Calculated properties

formula & space group & theory & result \\
\hline
TiSi2C3 & P3m1 & DFT-PBEsol & cell volume 134.6 Å³; number of formula units Z 2 \\
Na2TlW2Mo2O12 & P42/nnm & DFT-r2SCAN & unit-cell volume (38 atoms) 467.4 Å³ \\
rhombohedral Mg11Ni2Mn7Ge10O40 & No. 166 & r²SCAN+U & unit cell volume (hexagonal axes, 210 atoms) 2188 Å³; volume per atom 10.42 Å³ \\
Hg4SSe2Te & I-42m & WC & cell volume 481.3 Å³; number of formula units Z 2 \\
hexagonal NiCuAl6 & No. 187 & MACE-MPA-0 (machine-learned potential) & unit cell volume 120.6 Å³; number of formula units Z 1 \\
Mg3Zn2Te5 & I-4m2 & DFT-r2SCAN & unit cell volume 633.4 Å³; number of atoms in the cell 20 \\
BaNi2Si & P63/mmc & DFT-r2SCAN & volume of the conventional unit cell (Z = 2) 157.8 Å³ \\
rhombohedral Ti5AlC3H & No. 160 & r²SCAN+rVV10 & unit cell volume (hexagonal axes, Z = 3) 345.6 Å³ \\
rhombohedral PdPt2Te3Se3 & No. 146 & DFT-PBEsol & unit cell volume (hexagonal axes) 586.7 Å³; number of atoms in the cell 27 \\
monoclinic Cd2TeSe & No. 8 & bond-order (force field) & unit cell volume 490.0 Å³; number of formula units Z 4 \\
Cd2SiO4 & I4/mmm & MACE-MPA-0 (machine-learned potential) & volume of the conventional unit cell 151.9 Å³; number of atoms in the cell 14 \\
CsCl-type MgAg & - & SCAN & unit-cell volume 35.34 Å³; number of formula units Z 1 \\
tetragonal Ag2AuTlTiSe4 & No. 111 & HSE12 & unit cell volume (9 atoms) 260.7 Å³ \\
HfTiCo2Sb2 & R3m & PET-OMat-S (machine-learned potential) & cell volume V (hexagonal axes) 321.7 Å³; number of formula units Z 3 \\
orthorhombic MgZn3Se4 & No. 38 & DFT-r2SCAN & unit cell volume 396.2 Å³; number of atoms in the cell 16 \\
CaPdGeO5 & C2/c & DFT-r2SCAN & cell volume V 385.3 Å³; number of formula units Z 4 \\
orthorhombic Na4LiCoO4 & No. 31 & PBE+U & cell volume 268.6 Å³; number of atoms in the cell 20 \\
tetragonal Pt2Si & No. 129 & DFT-r2SCAN & cell volume 90.21 Å³; number of atoms in the cell 6; volume per atom 15.03 Å³ \\
Rb4NaLu3Ta2O12 & P21212 & r²SCANh & cell volume 732.2 Å³; number of formula units Z 2 \\
tetragonal Fe6PtNi & No. 123 & DFT-PBEsol & cell volume V 94.47 Å³; number of atoms in the cell 8 \\
hexagonal TaInSe2 & No. 187 & LAK & cell volume V 102.2 Å³; number of atoms in the cell 4 \\
monoclinic TaNbSi2N6 & No. 15 & DFT-r2SCAN & unit cell volume 463.2 Å³; number of formula units Z 4 \\
tetragonal AuAsO4 & No. 82 & DFT-HSE06 & unit cell volume (Z = 2) 166.7 Å³; volume per atom 13.89 Å³ \\
hexagonal W5B21 & No. 176 & HSEsol & conventional cell volume 433.7 Å³; number of formula units Z 2 \\